Simulation summary

Formula	Symmetry	Functional	Layer strain upon isolation from the bulk [%]	d_interlayer (bulk) [Å]	Nearest atom-pair distance across the interlayer gap [Å]
ZrMo2O8	P-31c	r²SCAN+rVV10	-1.6	5.70	2.88